Simulation summary

crystal & symmetry & system & theory & result & experimental value \\
\hline
CsRbAg2Br4 & P4/mmm & - & r2SCAN+rVV10 & energy above hull (E_hull) 70 meV/atom; cohesive energy 2.90 eV/atom; density ρ 4.70 g cm⁻³ & - \\
TiNi2Si2 & I4/mmm & at 10 GPa & PBEsol & min. optical phonon freq. at Γ (imag. as negative) 187.2 1/cm & - \\
LuNiO3 & Imma, no. 74 & - & r2SCAN & net spin moment 0.20 μB/atom & - \\
Cu6Ge2Sr & P4/mmm, no. 123 & - & HSE06 & calculated bandgap 0.00 eV & - \\
CsIr2Sb2 & I4/mmm, no. 139 & - & r2SCAN+rVV10 & Ir–Sb nearest-neighbor distance 2.59 angstrom; Cs–Sb nearest-neighbor distance 3.79 angstrom & - \\
Pd6TlV & Fm-3m, no. 225 & double counting: fixed, bands: r2scan, kelvin: 600 & r2SCAN+DMFT at 600 K with a fixed double counting & DMFT magnetic-ion character of the band-edge states (lesser of the two edge values, 0 if there is no gap or a broad band defines it) 0.00 % & - \\
La4O6Sr & Cmcm, no. 63 & - & r2SCAN & net spin moment 0.00 μB/atom & - \\
B6La & Pm-3m, no. 221 & - & AM05 & compression modulus 180 GPa & bulk modulus = 173 GPa (CaB6 type) \\